Task: estimate the r²SCAN result for Ca₂MgBiAs (No. 36).
Answer: unit-cell volume 557.8 Å³ and number of formula units Z 4

Task: estimate the PBE result for NbRh₃ (No. 194).
Answer: conventional cell volume 117.9 Å³ and number of atoms in the cell 8

Task: estimate the r²SCAN result for Mg7Rh3 (C2/m).
Answer: cell volume 341.4 Å³ and number of atoms in the cell 20

Q: What does r2SCAN+rVV10 give for Cs₂S₂O₆ (cesium dithionate) (No. 186)?
A: The unit cell volume is 384.4 Å³, the number of formula units Z is 2 and the volume per atom is 19.22 Å³.